CsI4 (P21/c)
functional: r²SCAN+rVV10
G-modulus: 5.4 GPa
elastic modulus: 14.0 GPa
Poisson ratio (ν): 0.30
ρ: 4.66 g/cm³
K: 11.3 GPa
universal elastic anisotropy index: 2.8

ordered LiCl0.5I0.5 (#122), -1.5% biaxial strain in the (001) plane
functional: r²SCAN
lowest ω_opt(Γ) (< 0 if imaginary): 58.05 cm^-1
ε∞ (isotropic average): 2.825
n∞ (orientational average): 1.681
Δn (ne − no): 0.010

CoSn-type PbRh
functional: r²SCAN
remark: metallic, and in good metals electrons carry most of the heat
B/G ratio: 2.24
longitudinal sound velocity: 4.03 km s⁻¹
shear-wave speed cs: 2.13 km s⁻¹
mean acoustic wave velocity: 2.39 km s⁻¹
θD: 258 K
minimum lattice thermal conductivity κ_min: 0.61 W m-1 K-1

CF2Ho2 (#164)
functional: r²SCAN
G-modulus: 80.5 GPa
elastic modulus: 201 GPa
Poisson ratio (ν): 0.25
ρ: 8.83 g/cm³
K: 132 GPa
universal elastic anisotropy index: 0.22

(110) AuCa4Sn3 surface (#123), top layer AuCa4Sn3, then AuCa4Sn3
functional: r²SCAN
outward displacement of the outermost Au atoms relative to the slab centre: -0.21 Å
outward displacement of the outermost Sn atoms relative to the slab centre: -0.12 Å
outward displacement of the outermost Ca atoms relative to the slab centre: 0.14 Å

ordered InSb0.125As0.875 (#216)
functional: Boltzmann equation in r²SCAN
average frequency-normalised phonon linewidth at 300 K (Boltzmann transport, r2SCAN): 1.07 %

Rh3Ir2Zn (P4/mmm)
functional: r²SCAN
R at λ = 450 nm: 72 %
R at λ = 550 nm: 77 %
R at λ = 633 nm: 75 %
R at λ = 650 nm: 74 %

(100) B2 RuZr surface (#221)
functional: r²SCAN
work function Φ: 3.34 eV

GaPW2 (#99)
functional: DFT-LDA
atomic volume: 14.2 Å^3/atom

C9H6O2 (#2)
functional: r²SCAN+rVV10 shifted to the HSE06 gap
direct-transition absorption onset at α = 1 × 10⁴ cm⁻¹: 3.64 eV
computed absorption onset energy minus bandgap: 0.06 eV
direct-transition absorption onset at α = 10 × 10⁴ cm⁻¹: 3.81 eV
α at 589 nm (direct transitions only): 0.00 per μm
theoretical maximum power conversion efficiency of a 0.5 μm thick solar cell from direct absorption: 0.7 %

Be3SeTe3Zn (#6), +1% biaxial strain in the (100) plane
functional: PET-OMAD-S (machine-learned potential)
lowest ω_opt(Γ) (< 0 if imaginary): 52.94 cm^-1

Re (0001)/MgF2 (100) interface
functional: r²SCAN+rVV10 with HSE06 band edges
Ec − EF at the interface: 2.88 eV

WNi2 (Cmcm), +2% biaxial strain in the (001) plane
functional: MACE-MPA-0 (machine-learned potential)
energy difference ΔE with respect to the unstrained lattice: 13.21 meV/atom
⟨σ∥⟩ (tension positive): 8.213 GPa

CaGeO3 (#15), free carriers (electrons)
functional: HSE06 + spin-orbit coupling
Seebeck coefficient at 600 K and a carrier concentration of 1e+18 cm⁻³: -477 uV/K
Seebeck coefficient at 600 K and a carrier concentration of 1e+19 cm⁻³: -282 uV/K
Seebeck coefficient at 600 K and a carrier concentration of 1e+20 cm⁻³: -113 uV/K

(BixFe1−x)2S3 (x = 0.75) (#1), substitutionally disordered alloy
functional: r²SCAN+rVV10
remark: The cell didn't keep the structure that is given, since its atoms moved up to 1.1 Å from their sites, so its values are those of a distorted form
site-averaged size of the atomic-sphere spin moment on iron: 3.53 μB

Ba3SnTe4 (P4/mmm)
functional: r²SCAN+rVV10
average partial charge on barium by Bader partitioning: 1.39 e
average partial charge on tin by Bader partitioning: 0.75 e
average partial charge on tellurium by Bader partitioning: -1.23 e